Simulation summary

We ran MS-PBEl on wurtzite-derived Zn2SbN3 and found that its volume of the unit cell (Z = 4) is 317.2 Å³.